Simulation summary

crystal, symmetry, case, method, remark, result, experiment
Sc2Zr2Ag, I4/mmm, -, SevenNet-0 (machine-learned potential), -, lowest Γ-point phonon frequency excluding acoustic modes (imaginary reported as negative) 61.74 cm^-1, -
zinc-blende ZnSe, F-43m, +1.5% uniaxial strain along [001], r2SCAN, -, lowest Γ-point phonon frequency excluding acoustic modes (imaginary reported as negative) 202.4 cm^-1; average ε∞ 6.415; zero-frequency electronic refractive index (directional average) 2.533, "unstrained ZnSe (F-43m): refractive index 2.4 (at 2500 nm); unstrained ZnSe (cubic, F-43m): electronic permittivity 5.9"
ordered ZrTa0.5Nb0.5Ge, Immm, "(001) in-plane biaxial strain of +3%, no out-of-plane cell relaxation", PET-OMat-S (machine-learned potential), -, lowest Γ-point phonon frequency excluding acoustic modes (imaginary reported as negative) 98.07 cm^-1, -
SrTiN2, P4/nmm, -, PET-OMat-S (machine-learned potential), -, "lowest Γ-point phonon frequency excluding acoustic modes (imaginary reported as negative) 109.5 cm^-1; κl,avg (300 K) 7.740 W/m·K; κ_lat ⊥ c at room temperature 8.393 W/m·K; c-axis lattice thermal conductivity at room temperature 6.435 W/m·K; κl,avg (300 K, no isotope scattering) 7.783 W/m·K", -
Li2AgSbS4, I-42m, -, MACE-MPA-0 (machine-learned potential), -, lowest Γ-point phonon frequency excluding acoustic modes (imaginary reported as negative) 56.18 cm^-1, -
Ga3Al3P5As, P3m1, -, r2SCAN, -, "lowest Γ-point phonon frequency excluding acoustic modes (imaginary reported as negative) 49.95 cm^-1; κl,avg (300 K) 46.92 W/m·K; κ_lat ⊥ c at room temperature 54.89 W/m·K; κl,avg (300 K, no isotope scattering) 47.88 W/m·K", -
Y5Pb2O12, C2/m, -, PBEsol, -, lowest Γ-point phonon frequency excluding acoustic modes (imaginary reported as negative) 64.78 cm^-1, -
Pb2HfTiO6, R3, -, MACE-MPA-0 (machine-learned potential), doubtful: it relaxed to a cell whose proportions differ from the given one's by over 8%, lowest Γ-point phonon frequency excluding acoustic modes (imaginary reported as negative) 72.50 cm^-1, -